Computed values

formula	symmetry	functional	result
ZnAm6Si2S14	P3	r2SCAN	mean atoms-in-molecules (AIM) charge on Zn 0.97 e; mean atoms-in-molecules (AIM) charge on Am 1.79 e; mean atoms-in-molecules (AIM) charge on Si 2.72 e; mean atoms-in-molecules (AIM) charge on S -1.22 e
tetragonal lanthanum copper indium germanide (La2Cu4InGe3)	P-4m2, No. 115	r2SCAN	mean atoms-in-molecules (AIM) charge on La 1.53 e; mean atoms-in-molecules (AIM) charge on Cu -0.32 e; mean atoms-in-molecules (AIM) charge on In 0.05 e; mean atoms-in-molecules (AIM) charge on Ge -0.62 e
monoclinic potassium plutonium vanadium oxide (KPuV2O8)	C2/m, No. 12	r2SCAN+U	mean atoms-in-molecules (AIM) charge on K 0.91 e; mean atoms-in-molecules (AIM) charge on Pu 2.75 e; mean atoms-in-molecules (AIM) charge on V 2.28 e; mean atoms-in-molecules (AIM) charge on O -1.03 e
Ti3PdAl2	Cmmm	r2SCAN	mean atoms-in-molecules (AIM) charge on Ti 0.95 e; mean atoms-in-molecules (AIM) charge on Pd -2.32 e; mean atoms-in-molecules (AIM) charge on Al -0.27 e